DFT results

Crystal, Symmetry, Theory, Result
Mn4HgGaO7, P6_3/mmc, PBE+U, volume of the unit cell (Z = 2) 357.0 Å³
CsLaMgTe3, Cmcm, r²SCAN, unit-cell volume 991.9 Å³; number of formula units Z 4